First-principles data

r²SCAN + SOC run on Te2Se (space group P63mc), holes (remark: The undoped crystal's own electrons and holes change the coefficient by 10 μV/K or more up to 10¹⁹ per cm³ at 600 K and up to 10²⁰ at 900 K, and the second set's often at heavier doping and lower temperature too. Those values, of which some even have their sign reversed, hang on the gap, and on giving electrons and holes the same relaxation time. r2SCAN usually makes a gap too narrow. HSE06 gives these bands a gap of 0.41 eV) finished: S at carrier concentration 1e+18 cm⁻³ and T = 300 K = 593 μV K⁻¹, S at carrier concentration 1e+19 cm⁻³ and T = 300 K = 402 μV K⁻¹, S at carrier concentration 1e+20 cm⁻³ and T = 300 K = 228 μV K⁻¹, S at carrier concentration 1e+21 cm⁻³ and T = 300 K = 85 μV K⁻¹
r2SCAN run on Ir₂Mg₅La (space group #71) finished: wavelength of the dip in R(λ) = 440 nm, R_min at the reflectivity dip = 50 %
r²SCAN + SOC run on elpasolite BiKCs₂F₆, negative charge carriers (e⁻) (remark: The electrons are so heavy that they may hop rather than move in bands, which the calculation assumes) finished: S at carrier concentration 1e+18 cm⁻³ and T = 600 K = -776 μV K⁻¹, S at carrier concentration 1e+19 cm⁻³ and T = 600 K = -577 μV K⁻¹, S at carrier concentration 1e+20 cm⁻³ and T = 600 K = -378 μV K⁻¹, S at carrier concentration 1e+21 cm⁻³ and T = 600 K = -175 μV K⁻¹
r2SCAN run on AuAgSr₄ (space group #123) finished: theoretical bandgap = 0.0 eV
r2SCAN run on NbNiRuPt (space group Pmmm) finished: absolute value of the spin moment μ_S at the Ni site (SOC included) = 0.50 μB, absolute value of the spin moment μ_S at the Ru site (SOC included) = 0.28 μB, net spin moment μ_S from a spin-orbit calculation = 0.70 μB per formula unit
r²SCAN+U run on La2NiSnO6 (space group P21/c), at 600 K finished: κ_L ∥ a (within one 100 nm grain) = 2.1 W m⁻¹ K⁻¹, b-axis lattice thermal conductivity of a single 100 nm grain = 1.8 W m⁻¹ K⁻¹, κ_L ∥ c (within one 100 nm grain) = 2.0 W m⁻¹ K⁻¹
HSE06 run on TlAgAu2F8 (space group I-4) finished: theoretical bandgap = 3.0 eV
r2SCAN run on InAu₄Cu₃ (space group #139), neutral missing Cu atom (v_Cu) finished: change in total supercell magnetisation on introducing a vacancy = 0.00 μB
r²SCAN+rVV10 run on C₁₄H₁₀N₂Se (space group #15) finished: E_above_hull = 239 meV/atom, cohesive energy (E_coh) = 5.24 eV atom⁻¹, mass density = 1.77 g/cm^3
r²SCAN and r²SCAN+rVV10 run on Sn₂CaP₂ (space group #194) (remark: has imaginary modes) finished: static ε_r = 13
r2SCAN run on Ag₃YP₂S₈ (space group #15) finished: E(VB) − E(VB−1) = 0.00 eV
r²SCAN+U shifted to the HSE06 gap run on MnAgAs₂O₇ (space group #5) finished: long-wavelength refractive index = 2.16, high-frequency dielectric constant = 4.65, index of refraction n for 589 nm light = 2.10, zero-frequency electronic birefringence Δn(0) = 0.291, Δn(589 nm) = 0.276, E_onset (direct absorption, α = 1/μm) = 1.88 eV
HSE06 + SOC run on Hf₂Na₅F₁₃ (space group #12), negative charge carriers (e⁻) finished: S at carrier concentration 1e+18 cm⁻³ and T = 300 K = -432 μV K⁻¹, S at carrier concentration 1e+19 cm⁻³ and T = 300 K = -238 μV K⁻¹, S at carrier concentration 1e+20 cm⁻³ and T = 300 K = -89 μV K⁻¹, S at carrier concentration 1e+21 cm⁻³ and T = 300 K = -36 μV K⁻¹
vdW-DF2 run on NiCo₆Ge₄ (space group #156) finished: density of electronic states g(E) within roughly 0.4 eV on either side of the Fermi level = 1.011 states/eV per atom, near-E_F spin polarization = -32.17 %, max. atomic spin moment m_s = 1.058 μB
r2SCAN run on Sc₄C₃ (space group #220) finished: peak electromechanical coupling k² of the shear thickness mode = 5.4 %, largest effective transverse piezoelectric coefficient of a clamped film = 1.51 C m⁻², energy harvesting figure of merit in the optimum orientation = 4.8 GPa
r²SCAN+rVV10 with HSE06 band edges run on TiCuPSe₅ (space group #2), Cu-on-Ti antisite defect (Cu_Ti), site 2i at 0.23 0.5 0.5 (remark: further charges may be stable) finished: unpaired electron count at charge -2 = 1
HSE06 run on AgScZrSe4 (space group Imma) finished: theoretical E_g (direct) = 0.91 eV, theoretical E_gap with SO coupling = 0.82 eV
r²SCAN + SOC run on Sn₂CsCl₅ (space group #140), p-type transport finished: S at carrier concentration 1e+18 cm⁻³ and T = 900 K = 784 μV K⁻¹, S at carrier concentration 1e+19 cm⁻³ and T = 900 K = 586 μV K⁻¹, S at carrier concentration 1e+20 cm⁻³ and T = 900 K = 387 μV K⁻¹, S at carrier concentration 1e+21 cm⁻³ and T = 900 K = 188 μV K⁻¹
r2SCAN run on Ca₂BN₂ (space group #139) finished: wavelength of the dip in R(λ) = 420 nm, R_min at the reflectivity dip = 4 %
r²SCAN+rVV10 with HSE06 band edges run on BiSiTe₃ (space group #148), interstitial H atom (Hᵢ), in the growth that favours it most finished: defect formation energy at mid-gap = 1.49 eV
r²SCAN with HSE06 band edges run on CdGeAsP (space group #24), substitutional Gd impurity at the Cd site (Gd_Cd), in the growth that favours it most finished: E_f(q = 0, E_F = E_VBM) = 2.13 eV
r2SCAN run on InPt₂La (space group #38) finished: interband contribution to ε_2 at 0.5 eV = 32, interband contribution to ε_2 at 0.75 eV = 27, interband contribution to ε_2 at 1 eV = 28, interband contribution to ε_2 at 1.25 eV = 33, interband contribution to ε_2 at 1.5 eV = 28, interband contribution to ε_2 at 2 eV = 18
r2SCAN run on Sn₂Rh₂Sc (space group #59) finished: principal EFG component V_zz at the Sc site = 2.95 ×10²¹ V/m², electric field gradient asymmetry η at the scandium nucleus = 0.92, magnitude of e²qQ/h at the Sc site = 15.7 MHz, Sc NQR frequency ν_NQR (highest line) = 3.06 MHz
r2SCAN run on Sn₅Pd₂Ba (space group #71) finished: density of electronic states at ε_F = 0.42 per eV per atom
the study of adsorption in BEEF-vdW (on RPBE's structures) run on In₂CuSc(001) (space group #139) finished: BEEF-vdW ensemble uncertainty in the H adsorption energy = 0.07 eV, BEEF-vdW ensemble uncertainty in the S adsorption energy = 0.19 eV, Bayesian error estimate (BEEF-vdW) for the difference in hydrogen and sulfur adsorption energies = 0.17 eV
r2SCAN run on Zr5Au3 (space group P4/mmm) finished: bulk elastic modulus = 129 GPa
r²SCAN+D3(BJ)-ATM run on Hf2H4Se3S (space group Cm) finished: cell volume per atom = 21 Å³/atom
r²SCAN+rVV10 and r²SCAN run on AgGaSe2 (space group P-4m2) finished: frequency ω of the strongest infrared-active mode = 223 1/cm, highest infrared intensity among the vibrational modes = 426 km/mol, total IR intensity = 652 km/mol, maximum polar LO phonon wavenumber = 285 1/cm
PBEsol+DMFT at 600 K with a fixed double counting run on Ga₂Fe₆B (space group #225), double counting: fixed, bands: pbesol, kelvin: 600 finished: relative DMFT spectral weight of the magnetic ions at the poorer gap edge (taken as 0 for no gap or a gap set by a wide band) = 0.00 %, average long-lived magnetic moment of the Fe atoms from DMFT = 1.41 μB
HSE06 run on ZB InP, defect pair of a substitutional S impurity at the P site and an interstitial H atom (S_P–Hᵢ) (remark: shallow levels aren't counted) finished: max. stable charge state = 2 e, q_min (most negative stable charge) = 0 e
r2SCAN run on Zn₄Pt₁₅Mn (space group #123) finished: Mn 3d orbital occupancy per atom = 5.5, E_F-referenced center of mass of the occupied Mn 3d partial DOS = -2.90 eV, Pt 5d orbital occupancy per atom = 9.0, E_F-referenced center of mass of the occupied Pt 5d partial DOS = -3.39 eV, Zn 3d orbital occupancy per atom = 10, E_F-referenced center of mass of the occupied Zn 3d partial DOS = -7.14 eV
HSE06 run on FeRaO₃ (space group #160) finished: maximum absolute local magnetic moment on Fe (atomic-sphere integration) = 3.87 μB